Crystal & Space group & System & Functional & Result \\
\hline
NOF (nitrosyl fluoride) & P2$_{1}$2$_{1}$2$_{1}$ & start: HSE06 & G₀W₀@HSE06 & smallest direct quasiparticle gap from G0W0 on top of HSE06 8.49 eV; difference between the lowest direct and fundamental band gaps (E$_{dir}$ − E$_{g}$) from G₀W₀ on top of HSE06 0.27 eV \\
K$_{2}$TlBi$_{2}$F$_{10}$ & P4/mbm & - & G₀W₀@HSE06 & smallest direct quasiparticle gap from G0W0 on top of HSE06 4.78 eV \\